Calculated properties

With r2SCAN with HSE06 band edges, we obtain for Sn replacing Bi (Sn_Bi) in orthorhombic CaBi2Ta2O9 a (1+/1−) CTL above the VBM of 2.47 eV and a (1+/1−) CTL below the CBM of 1.78 eV.
With r²SCAN, we obtain for V6WMn2 [C2/m] an interband contribution to ε_2 at 3 eV of 24 and an interband contribution to ε_2 at 5 eV of 12.
With HSE, we obtain for interstitial Y in YAlO3 [Pnma] a (0/1−) CTL above the VBM of 6.54 eV, a (0/1−) CTL below the CBM of 0.89 eV, a (1−/2−) CTL above the VBM of 6.85 eV, a (1−/2−) CTL below the CBM of 0.58 eV, a (2−/3−) CTL above the VBM of 7.21 eV and a (2−/3−) CTL below the CBM of 0.22 eV.
With an independent-particle absorption spectrum (r2SCAN+rVV10, shifted to HSE06's gap), we obtain for Na2Zn11S12 [P-4m2] (gap: HSE06, wavelength: 589, thickness: 500) a theoretical absorption onset offset E_onset − E_g of 0.21 eV, a real refractive index (589 nm) of 2.35 and a Δn at 589 nm of 0.001.
With HSE, we obtain for NiPtSb2 [P-3m1] a c13 of 91.05 GPa, a c33 of 220.9 GPa, a c44 of 52.79 GPa, a Poisson's ratio (Voigt–Reuss–Hill average) of 0.343, a polycrystalline longitudinal elastic wave velocity v_l of 4.194 km s⁻¹ and a transverse sound velocity v_t of the polycrystalline aggregate of 2.051 km s⁻¹.
Calculations on CoMn2O6 [P-31m] with r2SCAN+U+rVV10 yield an avg. Bader charge (Co) of 1.68 e, an avg. Bader charge (Mn) of 2.00 e and an avg. Bader charge (O) of -0.94 e.
With r2SCAN+rVV10, we obtain for Ca2SiTe4 [Pnma] a VB1–VB2 splitting of 0.00 eV.
With r2SCAN+U, we obtain for Rb2KCrF6 [I4/m] a μ_0M_s of 0.21 T.
Calculations on MgNi4O8 [R-3m] with HSE yield a theoretical minimum direct energy gap of 1.94 eV.
With r²SCAN, we obtain for Ta2Co2GaAs [I-42d] a volume of 15.2 Å^3/atom.
With r2SCAN+rVV10, we obtain for Rb3IBrF [C2/m] an electric field gradient (EFG) V_zz at iodine nuclei of -1.72 ×10²¹ V/m², an EFG asymmetry (I) of 0.88, a magnitude of C_Q(I) of 28.6 MHz, a frequency of the uppermost I NQR line of 7.71 MHz, an electric field gradient (EFG) V_zz at bromine nuclei of -0.92 ×10²¹ V/m² and an EFG asymmetry (Br) of 0.84.
Calculations on K8O3Br2 [C2/m] with r2SCAN+rVV10 yield a theoretical E_gap of 1.17 eV.
With r²SCAN, we obtain for Ca2Pd21Si6 [Fm-3m] a formation energy per atom of -0.67 eV per atom.
With phonons alone in PBEsol, with the spins held in order, at 300 K, we obtain for Fe3B4 [Immm] a phonon-limited electron mean free path at 300 K of 4.2 nm and a phonon-limited electrical resistivity at 300 K of 41.94 micro-ohm cm.
Calculations on Ba(OH)2·H2O [Pmc21] with r2SCAN+rVV10 yield a first-neighbor distance r(O–H) of 0.97 angstrom and a first-neighbor distance r(Ba–O) of 2.78 angstrom.
With r2SCAN + spin-orbit coupling, we obtain for BaMnF6 [R-3] a local orbital moment on Mn for spin quantisation along the c axis of -0.018 μB.
Calculations on HgPdF5 [C2/c] with r²SCAN yield a theoretical E_gap of 0.65 eV.
With r2SCAN + spin-orbit coupling, we obtain for holes in AgHg2InTe4 [I-42m] (remark: The undoped crystal's own electrons and holes change the coefficient by 10 μV/K or more up to 10¹⁹ per cm³ at 300 K, up to 10¹⁹ at 600 K and up to 10²⁰ at 900 K, and the second set's often at heavier doping and lower temperature too. Those values, of which some even have their sign reversed, hang on the gap, and on giving electrons and holes the same relaxation time. r2SCAN usually makes a gap too narrow. HSE06 gives these bands a gap of 0.25 eV) a thermopower S with 1e+18 carriers/cm³ at 900 K of -51 μV/K, a thermopower S with 1e+19 carriers/cm³ at 900 K of 21 μV/K, a thermopower S with 1e+20 carriers/cm³ at 900 K of 193 μV/K and a thermopower S with 1e+21 carriers/cm³ at 900 K of 88 μV/K.
Calculations on the InAsP (P content 87.5%)/InGaAs (In content 31.25%) interface on a (001) InAs0.125P0.875 substrate with HSE06 + spin-orbit coupling yield a conduction band step from the first layer to the second layer of -0.237 eV, a valence band step from the second layer to the first layer of -0.457 eV, a theoretical bandgap of the first layer of 1.227 eV and a theoretical bandgap of the second layer of 0.532 eV.
Calculations on CsKNi2Cl8 [R-3] with r2SCAN+U+rVV10 yield an energy separation to the next valence band of the same spin of 0.00 eV.
With r²SCAN, we obtain for Sb2(PO4)3 [R-3] an occupation n_5s per Sb atom of 1.0, an antimony 5s band centre (filled states only, valence band top at zero) of -9.40 eV, an occupation n_5p per Sb atom of 1.1, an antimony 5p band centre (filled states only, valence band top at zero) of -8.37 eV, an occupation n_3p per P atom of 1.0 and a phosphorus 3p band centre (filled states only, valence band top at zero) of -7.37 eV.
With r²SCAN, we obtain for Y2NiZn16 [R3m] a real part of the relative permittivity at 633 nm of -3.4 and an ε″(633 nm) of 21.
Calculations on Al2SSe2 [P-3m1] with r2SCAN+rVV10 yield a bulk elastic modulus of 41 GPa.
Calculations on Pm-3m ScAl3(100) on Cmce Ba2PdF6(100) with r2SCAN+rVV10 (remark: this method failed a lab check: work of separation) yield a work of separation of 1.48 J/m^2.